Computed values

r²SCAN+rVV10 gives potassium magnesium antimonide (KMgSb) in #129 a vibrational entropy (50 K) of 15.3 J/(mol K), a vibrational entropy (100 K) of 44.4 J/(mol K), a vibrational entropy (200 K) of 87.3 J/(mol K), a vibrational entropy (298 K) of 115.2 J/(mol K), a vibrational entropy (600 K) of 166.2 J/(mol K) and a vibrational entropy (1000 K) of 204.3 J/(mol K).

r²SCAN predicts that Nd₂MoO₄(SeO₃)₂ in #2 has a vibrational entropy (50 K) of 27 J/(mol K), a vibrational entropy (100 K) of 94 J/(mol K), a vibrational entropy (200 K) of 225 J/(mol K), a vibrational entropy (298 K) of 328 J/(mol K), a vibrational entropy (600 K) of 552 J/(mol K) and a vibrational entropy (1000 K) of 734 J/(mol K).

r²SCAN+rVV10 predicts that potassium gold antimonide (K₃Au₃Sb₂) in #166 has a vibrational entropy (50 K) of 94.4 J/(mol K), a vibrational entropy (100 K) of 195.2 J/(mol K), a vibrational entropy (200 K) of 321.6 J/(mol K), a vibrational entropy (298 K) of 398.4 J/(mol K), a vibrational entropy (600 K) of 536.8 J/(mol K) and a vibrational entropy (1000 K) of 638.4 J/(mol K).

r²SCAN+rVV10 gives silver niobium fluoride (AgNb₂F₁₂) in #2 a vibrational entropy (50 K) of 56 J/(mol K), a vibrational entropy (100 K) of 146 J/(mol K), a vibrational entropy (200 K) of 298 J/(mol K), a vibrational entropy (298 K) of 412 J/(mol K), a vibrational entropy (600 K) of 646 J/(mol K) and a vibrational entropy (1000 K) of 830 J/(mol K).

r²SCAN+rVV10 predicts that KCdAs in P4/nmm has a vibrational entropy (50 K) of 18.9 J/(mol K), a vibrational entropy (100 K) of 52.2 J/(mol K), a vibrational entropy (200 K) of 97.8 J/(mol K), a vibrational entropy (298 K) of 126.6 J/(mol K), a vibrational entropy (600 K) of 178.2 J/(mol K) and a vibrational entropy (1000 K) of 216.0 J/(mol K).

r²SCAN predicts that barium strontium zirconium oxide (BaSr₃Zr₄O₁₂) in #6 has a vibrational entropy (50 K) of 36 J/(mol K), a vibrational entropy (100 K) of 130 J/(mol K), a vibrational entropy (200 K) of 322 J/(mol K), a vibrational entropy (298 K) of 474 J/(mol K), a vibrational entropy (600 K) of 786 J/(mol K) and a vibrational entropy (1000 K) of 1032 J/(mol K).

r²SCAN+rVV10 gives thallium lead chloride (TlPb₂Cl₅) in #14 a vibrational entropy (50 K) of 80.8 J/(mol K), a vibrational entropy (100 K) of 174.4 J/(mol K), a vibrational entropy (200 K) of 296.8 J/(mol K), a vibrational entropy (298 K) of 372.8 J/(mol K), a vibrational entropy (600 K) of 510.4 J/(mol K) and a vibrational entropy (1000 K) of 612.0 J/(mol K).

r²SCAN predicts that calcium zinc oxide (Ca₄ZnO₅) in #79 has a vibrational entropy (50 K) of 11 J/(mol K), a vibrational entropy (100 K) of 48 J/(mol K), a vibrational entropy (200 K) of 140 J/(mol K), a vibrational entropy (298 K) of 217 J/(mol K), a vibrational entropy (600 K) of 375 J/(mol K) and a vibrational entropy (1000 K) of 499 J/(mol K).

r²SCAN+rVV10 predicts that TlBi2Cl7 in P-1 has a vibrational entropy (50 K) of 96 J/(mol K), a vibrational entropy (100 K) of 202 J/(mol K), a vibrational entropy (200 K) of 348 J/(mol K), a vibrational entropy (298 K) of 442 J/(mol K), a vibrational entropy (600 K) of 613 J/(mol K) and a vibrational entropy (1000 K) of 739 J/(mol K).

r²SCAN predicts that G-phase Hf₆Ni₁₆Si₇ has a vibrational entropy (50 K) of 44 J/(mol K), a vibrational entropy (100 K) of 203 J/(mol K), a vibrational entropy (200 K) of 531 J/(mol K), a vibrational entropy (298 K) of 777 J/(mol K), a vibrational entropy (600 K) of 1256 J/(mol K) and a vibrational entropy (1000 K) of 1618 J/(mol K).

r²SCAN predicts that fcc NbH₂ has a vibrational entropy (50 K) of 2.4 J/(mol K), a vibrational entropy (100 K) of 10.5 J/(mol K), a vibrational entropy (200 K) of 24.3 J/(mol K), a vibrational entropy (298 K) of 34.5 J/(mol K), a vibrational entropy (600 K) of 61.2 J/(mol K) and a vibrational entropy (1000 K) of 90.6 J/(mol K).

r²SCAN+rVV10 predicts that tin selenide (Sn₃Se₄) in #166 has a vibrational entropy (50 K) of 50.4 J/(mol K), a vibrational entropy (100 K) of 130.2 J/(mol K), a vibrational entropy (200 K) of 237.3 J/(mol K), a vibrational entropy (298 K) of 304.5 J/(mol K), a vibrational entropy (600 K) of 424.9 J/(mol K) and a vibrational entropy (1000 K) of 513.8 J/(mol K).

r²SCAN predicts that Mn3ZnC in Pm-3m has a vibrational entropy (50 K) of 8.5 J/(mol K), a vibrational entropy (100 K) of 38.5 J/(mol K), a vibrational entropy (200 K) of 92.0 J/(mol K), a vibrational entropy (298 K) of 131.5 J/(mol K), a vibrational entropy (600 K) of 210.5 J/(mol K) and a vibrational entropy (1000 K) of 272.5 J/(mol K).

r²SCAN predicts that double perovskite Ba₂ZnWO₆ has a vibrational entropy (50 K) of 20 J/(mol K), a vibrational entropy (100 K) of 72 J/(mol K), a vibrational entropy (200 K) of 167 J/(mol K), a vibrational entropy (298 K) of 243 J/(mol K), a vibrational entropy (600 K) of 398 J/(mol K) and a vibrational entropy (1000 K) of 521 J/(mol K).

r²SCAN gives Ca₂GaSbO₆ in #14 a vibrational entropy (50 K) of 7 J/(mol K), a vibrational entropy (100 K) of 38 J/(mol K), a vibrational entropy (200 K) of 116 J/(mol K), a vibrational entropy (298 K) of 186 J/(mol K), a vibrational entropy (600 K) of 337 J/(mol K) and a vibrational entropy (1000 K) of 459 J/(mol K).

r²SCAN predicts that gadolinium yttrium oxide (GdY₁₅O₂₄) in #5 has a vibrational entropy (50 K) of 36 J/(mol K), a vibrational entropy (100 K) of 168 J/(mol K), a vibrational entropy (200 K) of 504 J/(mol K), a vibrational entropy (298 K) of 796 J/(mol K), a vibrational entropy (600 K) of 1416 J/(mol K) and a vibrational entropy (1000 K) of 1908 J/(mol K).